Computed values

Calculations on Mg₃BeO₄ [Cm] with PET-OMAD-S (machine-learned potential) (remark: doubtful: the cell and its end members may not have kept one structure) yield an energy of mixing from BeO and MgO in the P63mc structure of 104.4 meV/atom.